Crystal	Symmetry	Functional	E_onset (direct absorption, α = 10/μm) [eV]
S4SbV	C2/m	r2SCAN+rVV10 shifted to the HSE06 gap	1.52